{"compound": "AgCu₂Sn₄", "space_group": "C2/m, no. 12", "method": "PET-OMAD-S (machine-learned potential)", "enthalpy of formation [eV atom⁻¹]": -0.01}
{"compound": "Ag₁₅Cd₈ZnAlGe₇Se₃₂", "space_group": "P1, no. 1", "method": "HSEsol", "enthalpy of formation [eV atom⁻¹]": -0.41}
{"compound": "Ni₂AuAl", "space_group": "P4/mmm, no. 123", "method": "MS1", "enthalpy of formation [eV atom⁻¹]": -0.36}
{"compound": "Rb₂NaNpF₆", "space_group": "C2/m, no. 12", "method": "r2SCAN+U", "enthalpy of formation [eV atom⁻¹]": -3.39}
{"compound": "Sc2HfP3", "space_group": "C2/m", "method": "DFT (r2SCAN)", "enthalpy of formation [eV atom⁻¹]": -1.63}
{"compound": "CoNi₄Pt₃", "space_group": "P4/mmm, no. 123", "method": "DFT (r2SCAN)", "enthalpy of formation [eV atom⁻¹]": -0.07}
{"compound": "Li₂Na₂SeTe", "space_group": "P4mm, no. 99", "method": "LAK", "enthalpy of formation [eV atom⁻¹]": -1.01}
{"compound": "Mn₅Fe₅Si₆", "space_group": "Amm2, no. 38", "method": "DFT (r2SCAN)", "enthalpy of formation [eV atom⁻¹]": -0.34}
{"compound": "NaAg₃ZrS₄", "space_group": "P4̄3m, no. 215", "method": "DFT (r2SCAN)", "enthalpy of formation [eV atom⁻¹]": -0.91}
{"compound": "TiNb₃S₆Se₂", "space_group": "R3̄m, no. 166", "method": "DFT (r2SCAN)", "enthalpy of formation [eV atom⁻¹]": -1.19}
{"compound": "RhIrP", "space_group": "F4̄3m, no. 216", "method": "DFT (r2SCAN)", "enthalpy of formation [eV atom⁻¹]": -0.66}
{"compound": "Rh₂Pt", "space_group": "P3̄m1, no. 164", "method": "DFT (r2SCAN)", "enthalpy of formation [eV atom⁻¹]": -0.01}
{"compound": "InGaAl2B2Sb6", "space_group": "Cm", "method": "DFT (PBEsol)", "enthalpy of formation [eV atom⁻¹]": 0.24}
{"compound": "ZnSnO₃", "space_group": "R32, no. 155", "method": "rMS-RPBEl", "enthalpy of formation [eV atom⁻¹]": -1.34}
{"compound": "In₄Ga₃Al₃O₁₂N₂", "space_group": "P6̄m2, no. 187", "method": "DFT (r2SCAN)", "enthalpy of formation [eV atom⁻¹]": -2.10}
{"compound": "BaLa₃", "space_group": "R3̄m, no. 166", "method": "DFT (r2SCAN)", "enthalpy of formation [eV atom⁻¹]": 0.08}
{"compound": "Ti2BC", "space_group": "Cmcm", "method": "DFT (r2SCAN)", "enthalpy of formation [eV atom⁻¹]": -0.95}
{"compound": "LaAu₂", "space_group": "Imma, no. 74", "method": "DFT (r2SCAN)", "enthalpy of formation [eV atom⁻¹]": -0.89}
{"compound": "Ta4Co7Rh", "space_group": "P-1", "method": "SevenNet-0 (machine-learned potential)", "enthalpy of formation [eV atom⁻¹]": -0.25}
{"compound": "NiIr2Si2", "space_group": "P-3m1", "method": "DFT (PBEsol)", "enthalpy of formation [eV atom⁻¹]": -0.59}
{"compound": "RuSi", "space_group": "Pmmn, no. 59", "experimental value": "RuSi (phase not stated): formation enthalpy = -84.5 kJ/mol (298 K)", "method": "MS-B86bl", "enthalpy of formation [eV atom⁻¹]": -0.46}
{"compound": "AgZn₂GaSe₄", "space_group": "Pm, no. 6", "method": "DFT (r2SCAN)", "enthalpy of formation [eV atom⁻¹]": -0.64}
{"compound": "AgInBr₄", "space_group": "P4̄2c, no. 112", "method": "r2SCAN+rVV10", "enthalpy of formation [eV atom⁻¹]": -0.76}
{"compound": "CaCo2SiAs", "space_group": "I4mm", "method": "DFT (r2SCAN)", "enthalpy of formation [eV atom⁻¹]": -0.58}
{"compound": "HfPd₄Zn₂Ga", "space_group": "P4/mmm, no. 123", "method": "DFT (r2SCAN)", "enthalpy of formation [eV atom⁻¹]": -0.62}
{"compound": "Ge₅Te₄Se", "space_group": "R3m, no. 160", "method": "r2SCAN+rVV10", "enthalpy of formation [eV atom⁻¹]": -0.06}
{"compound": "K₂BaNpSe₄", "space_group": "P2/m, no. 10", "method": "r2SCAN+rVV10", "enthalpy of formation [eV atom⁻¹]": -1.77}
{"compound": "Tl₄Sn₅S₁₂", "space_group": "P1̄, no. 2", "method": "r2SCAN+rVV10", "enthalpy of formation [eV atom⁻¹]": -0.51}
{"compound": "SiP", "space_group": "P6₃mc, no. 186", "experimental value": "SiP (Cmc21): formation enthalpy = -62 kJ/mol (298 K, relative to white phosphorus)", "method": "rev-vdW-DF2", "enthalpy of formation [eV atom⁻¹]": 0.05}
{"compound": "Sn₂TiTe₂Se₄", "space_group": "C2/m, no. 12", "method": "rev-vdW-DF2", "enthalpy of formation [eV atom⁻¹]": -0.44}
{"compound": "YPdSb", "space_group": "P6₃mc, no. 186", "method": "DFT (r2SCAN)", "enthalpy of formation [eV atom⁻¹]": -1.19}
{"compound": "Ta₂NbAu₆", "space_group": "R3̄m, no. 166", "method": "DFT (r2SCAN)", "enthalpy of formation [eV atom⁻¹]": -0.10}